Task: estimate the r2SCAN meta-GGA result for the inner-shell 3d electrons of Pd atoms in Ti2Pd3 (No. 63) (reference: palladium, in space group 225).
Answer: Fermi-level-referenced binding energy (BE) 336.65 eV, XPS chemical shift 1.57 eV, initial-state contribution to the binding energy shift 1.09 eV and core-level shift due to final-state effects 0.49 eV

Q: What does r2SCAN meta-GGA give for the Ge 3d core level of CuGe (P63/mmc) (reference: germanium, in space group 227)?
A: The Fermi-level-referenced binding energy (BE) is 28.98 eV, the XPS chemical shift is -0.38 eV, the initial-state contribution to the binding energy shift is 0.09 eV and the core-level shift due to final-state effects is -0.47 eV.